With r2SCAN, we obtain for BaCaAu₄In₂ (space group No. 166) an unscreened plasma frequency of 5.47 eV, a root mean square (RMS) electron velocity on the Fermi surface of 7.66 ×10⁵ m/s, a figure of merit ρ_0λ of 13.5 ×10⁻¹⁶ Ω m², a lowest plasma frequency ω_p of 2.99 eV, a ħω_p (max) of 6.35 eV and a ρ × λ (best axis) of 10.4 ×10⁻¹⁶ Ω m².
Calculations on VMn2Zn (space group P4/mmm) with r2SCAN yield an unscreened plasma frequency of 2.91 eV, a root mean square (RMS) electron velocity on the Fermi surface of 4.53 ×10⁵ m/s, a figure of merit ρ_0λ of 26.4 ×10⁻¹⁶ Ω m², a lowest plasma frequency ω_p of 0.52 eV, a ħω_p (max) of 3.55 eV and a ρ × λ (best axis) of 17.8 ×10⁻¹⁶ Ω m².
With r2SCAN+rVV10, we obtain for PuBrCl (space group No. 156) an unscreened plasma frequency of 0.61 eV, a root mean square (RMS) electron velocity on the Fermi surface of 1.00 ×10⁵ m/s, a figure of merit ρ_0λ of 213 ×10⁻¹⁶ Ω m², a lowest plasma frequency ω_p of 0.29 eV, a ħω_p (max) of 0.71 eV and a ρ × λ (best axis) of 155 ×10⁻¹⁶ Ω m².
Calculations on Na₂CaLaF₈ (space group No. 47) with r2SCAN yield an unscreened plasma frequency of 1.57 eV, a root mean square (RMS) electron velocity on the Fermi surface of 1.94 ×10⁵ m/s, a figure of merit ρ_0λ of 43.3 ×10⁻¹⁶ Ω m², a lowest plasma frequency ω_p of 0.13 eV, a ħω_p (max) of 2.70 eV and a ρ × λ (best axis) of 14.7 ×10⁻¹⁶ Ω m².
Calculations on Nb2Cr4Ge3C3 (space group C2/c) with r2SCAN yield an unscreened plasma frequency of 1.63 eV, a root mean square (RMS) electron velocity on the Fermi surface of 1.54 ×10⁵ m/s, a figure of merit ρ_0λ of 31.5 ×10⁻¹⁶ Ω m², a lowest plasma frequency ω_p of 1.58 eV, a ħω_p (max) of 1.71 eV and a ρ × λ (best axis) of 29.8 ×10⁻¹⁶ Ω m².
Calculations on YbPb (space group No. 123) with r2SCAN yield an unscreened plasma frequency of 4.86 eV, a root mean square (RMS) electron velocity on the Fermi surface of 6.27 ×10⁵ m/s, a figure of merit ρ_0λ of 14.0 ×10⁻¹⁶ Ω m², a lowest plasma frequency ω_p of 2.95 eV, a ħω_p (max) of 5.57 eV and a ρ × λ (best axis) of 11.3 ×10⁻¹⁶ Ω m².
With r2SCAN, we obtain for La₅Pt₂Sn (space group No. 140) an unscreened plasma frequency of 2.20 eV, a root mean square (RMS) electron velocity on the Fermi surface of 2.58 ×10⁵ m/s, a figure of merit ρ_0λ of 28.7 ×10⁻¹⁶ Ω m², a lowest plasma frequency ω_p of 1.89 eV, a ħω_p (max) of 2.33 eV and a ρ × λ (best axis) of 26.1 ×10⁻¹⁶ Ω m².
Calculations on Sc2BiAs (space group P63/mmc) with r2SCAN yield an unscreened plasma frequency of 2.68 eV, a root mean square (RMS) electron velocity on the Fermi surface of 5.33 ×10⁵ m/s, a figure of merit ρ_0λ of 38.0 ×10⁻¹⁶ Ω m², a lowest plasma frequency ω_p of 2.14 eV, a ħω_p (max) of 2.91 eV and a ρ × λ (best axis) of 32.5 ×10⁻¹⁶ Ω m².
Calculations on Pd2SnBi (space group Pbcm) with r2SCAN yield an unscreened plasma frequency of 5.01 eV, a root mean square (RMS) electron velocity on the Fermi surface of 6.48 ×10⁵ m/s, a figure of merit ρ_0λ of 14.2 ×10⁻¹⁶ Ω m², a lowest plasma frequency ω_p of 4.88 eV, a ħω_p (max) of 5.11 eV and a ρ × λ (best axis) of 14.0 ×10⁻¹⁶ Ω m².
Calculations on BaMg₃Si₂ (space group No. 12) with r2SCAN yield an unscreened plasma frequency of 2.28 eV, a root mean square (RMS) electron velocity on the Fermi surface of 3.82 ×10⁵ m/s, a figure of merit ρ_0λ of 39.0 ×10⁻¹⁶ Ω m², a lowest plasma frequency ω_p of 1.32 eV, a ħω_p (max) of 2.68 eV and a ρ × λ (best axis) of 29.3 ×10⁻¹⁶ Ω m².
Calculations on Sc₂Nb₄Al₃C₃ (space group No. 15) with r2SCAN yield an unscreened plasma frequency of 2.31 eV, a root mean square (RMS) electron velocity on the Fermi surface of 2.36 ×10⁵ m/s, a figure of merit ρ_0λ of 23.9 ×10⁻¹⁶ Ω m², a lowest plasma frequency ω_p of 2.06 eV, a ħω_p (max) of 2.56 eV and a ρ × λ (best axis) of 20.0 ×10⁻¹⁶ Ω m².
Calculations on Ti₂Mn₂CoIrGe₂ (space group No. 115) with r2SCAN yield an unscreened plasma frequency of 0.25 eV, a root mean square (RMS) electron velocity on the Fermi surface of 1.53 ×10⁵ m/s, a lowest plasma frequency ω_p of 0.23 eV and a ħω_p (max) of 0.29 eV.
With r2SCAN, we obtain for Mg₂Co₃MnS₈ (space group No. 166) an unscreened plasma frequency of 1.47 eV, a root mean square (RMS) electron velocity on the Fermi surface of 2.55 ×10⁵ m/s, a figure of merit ρ_0λ of 64.5 ×10⁻¹⁶ Ω m², a lowest plasma frequency ω_p of 1.28 eV, a ħω_p (max) of 1.78 eV and a ρ × λ (best axis) of 46.9 ×10⁻¹⁶ Ω m².
Calculations on Rb₂LaPaSe₄ (space group No. 10) with r2SCAN+rVV10 yield an unscreened plasma frequency of 0.72 eV, a root mean square (RMS) electron velocity on the Fermi surface of 1.33 ×10⁵ m/s, a figure of merit ρ_0λ of 149 ×10⁻¹⁶ Ω m², a lowest plasma frequency ω_p of 0.35 eV, a ħω_p (max) of 0.87 eV and a ρ × λ (best axis) of 106 ×10⁻¹⁶ Ω m².
Calculations on AgSb₂Se₄ (space group No. 12) with r2SCAN+rVV10 yield an unscreened plasma frequency of 2.84 eV, a root mean square (RMS) electron velocity on the Fermi surface of 4.74 ×10⁵ m/s, a figure of merit ρ_0λ of 31.0 ×10⁻¹⁶ Ω m², a lowest plasma frequency ω_p of 2.16 eV, a ħω_p (max) of 3.21 eV and a ρ × λ (best axis) of 25.3 ×10⁻¹⁶ Ω m².
With r2SCAN, we obtain for Cu₂AsTeSe₂ (space group No. 36) an unscreened plasma frequency of 2.23 eV, a root mean square (RMS) electron velocity on the Fermi surface of 2.93 ×10⁵ m/s, a figure of merit ρ_0λ of 29.9 ×10⁻¹⁶ Ω m², a lowest plasma frequency ω_p of 1.91 eV, a ħω_p (max) of 2.73 eV and a ρ × λ (best axis) of 21.1 ×10⁻¹⁶ Ω m².